Calculated properties

Crystal & Space group & Theory & Elastic constant C$_{44}$ [GPa] & Elastic constant C$_{55}$ [GPa] & Elastic constant C$_{66}$ [GPa] \\
\hline
lanthanum tantalum oxynitride (LaTaON$_{2}$) & Pmc2$_{1}$ & r2SCAN & 69.7 & 123 & 130 \\